[DFT (r2SCAN)] Ba2Sr2MnFeTaWO12 (P-4) (remark: not an altermagnet): transport spin polarization for the optimal current direction = 0.00 %, largest altermagnetic splitting between spin-up and spin-down bands = 0.00 eV, mean altermagnetic band splitting = 0.000 eV
[r2SCAN+U] LiVF5 (C2/c) (remark: not an altermagnet): transport spin polarization for the optimal current direction = 0.00 %, largest altermagnetic splitting between spin-up and spin-down bands = 0.00 eV, mean altermagnetic band splitting = 0.000 eV